First-principles data

formula, space group, method, result
VMoGe₄, Cmme, PET-OMat-S (machine-learned potential), volume of the unit cell 363.6 Å³; number of atoms in the cell 24
B19 VPt, Pmma, DFT-r2SCAN, volume of the unit cell 57.32 Å³; number of formula units Z 2; volume per atom 14.33 Å³
AgPSe, Pnma, PET-OMat-S (machine-learned potential), volume of the unit cell (Z = 4) 280.9 Å³
α-V₂O₅, -, rVV10, volume of the unit cell (Z = 2) 180.5 Å³; volume per atom 12.90 Å³
CdSn₅Te₆, C2/m, MACE-MPA-0 (machine-learned potential), volume of the unit cell 770.1 Å³; number of atoms in the cell 24; volume per atom 32.09 Å³
VRuTaO6, P42nm, PET-OMat-S (machine-learned potential), volume of the unit cell 202.7 Å³; number of formula units Z 2
HfZrS₃, C2/m, DFT-PBEsol, volume of the unit cell (Z = 4) 386.7 Å³
MgSb2, P21/m, DFT-PBEsol, volume of the unit cell 155.7 Å³; number of atoms in the cell 6
WSSe, P-6m2, optB88-vdW, volume of the unit cell (6 atoms) 119.1 Å³; volume per atom 19.85 Å³
MnNbP₂, P-3m1, DFT-PBE, volume of the unit cell (Z = 1) 57.79 Å³; volume per atom 14.45 Å³
Ga₂NAs, Pmn2₁, optB88-vdW, volume of the unit cell 137.9 Å³; number of atoms in the cell 8
TlCo₃O₆, C2/m, r2SCAN+U, volume of the unit cell (20 atoms) 221.2 Å³
AgRhP₂S₆, P-31c, r2SCAN+rVV10, volume of the unit cell (Z = 2) 400.4 Å³; volume per atom 20.02 Å³
orthorhombic Ca₂Ge, -, revPBE, volume of the unit cell (Z = 4) 349.6 Å³; volume per atom 29.13 Å³
Cr3Fe2Pt, P3m1, DFT-PBEsol, volume of the unit cell 69.79 Å³; number of atoms in the cell 6
Ca3N2, P-3m1, r2SCAN+D3(BJ)-ATM, volume of the unit cell 84.28 Å³; number of formula units Z 1; volume per atom 16.86 Å³